CsAcTiO4 [P21/m] | r2SCAN shifted to the HSE06 gap | refractive index n along [010] at λ = 589 nm: 1.78 | index of refraction at 589 nm for light polarized perpendicular to the ab-plane: 1.80 | n (E ∥ a, λ = 589 nm): 1.87
BiGa2Al(BO3)4 [C2] | r2SCAN shifted to the HSE06 gap + spin-orbit coupling | principal refractive index at 589 nm (49° from a): 1.88 | refractive index n along [010] at λ = 589 nm: 1.96 | n(589 nm) at 26° from c: 1.97
Ca2ErUO6 [R3] | r2SCAN+U shifted to the HSE06 gap | ordinary index n_o at 589 nm (E ⊥ c): 1.97 | refractive index at 589 nm for light polarized along c: 1.95
BaMgSn [P63/mmc] | r2SCAN shifted to the HSE06 gap | ordinary index n_o at 589 nm (E ⊥ c): 2.54 | refractive index at 589 nm for light polarized along c: 3.49
LaTiOsO6 [P312] | r2SCAN shifted to the HSE06 gap | ordinary index n_o at 589 nm (E ⊥ c): 2.35 | refractive index at 589 nm for light polarized along c: 2.26
FrAm(SeO4)2 [P-1] | r2SCAN shifted to the HSE06 gap | principal refractive index at 589 nm (9° from a): 1.62 | real part of the refractive index at 589 nm with the electric field 35° off the b axis: 1.63 | n(589 nm) at 19° from c: 1.64
tetragonal CsPb2Br5 | r2SCAN shifted to the HSE06 gap + spin-orbit coupling | ordinary index n_o at 589 nm (E ⊥ c): 2.37 | refractive index at 589 nm for light polarized along c: 2.25
Na3In3IrO8 [R-3m] | r2SCAN shifted to the HSE06 gap | ordinary index n_o at 589 nm (E ⊥ c): 1.90 | refractive index at 589 nm for light polarized along c: 1.67
K3(B12H12)I [R-3m] | r2SCAN shifted to the HSE06 gap | ordinary index n_o at 589 nm (E ⊥ c): 1.82 | refractive index at 589 nm for light polarized along c: 1.81
TlThF5 [P21/c] | r2SCAN shifted to the HSE06 gap | n(589 nm) at 18° from c: 1.74 | principal refractive index at 589 nm (46° from a): 1.74 | refractive index n along [010] at λ = 589 nm: 1.75
Tl2SrMnCl6 [R-3] | r2SCAN+U+rVV10 shifted to the HSE06 gap | ordinary index n_o at 589 nm (E ⊥ c): 1.91 | refractive index at 589 nm for light polarized along c: 1.88
C3H6CdO6 [C2/c] | r2SCAN+rVV10 shifted to the HSE06 gap | principal refractive index at 589 nm (15° from a): 1.53 | refractive index n along [010] at λ = 589 nm: 1.62 | n(589 nm) at 40° from c: 1.68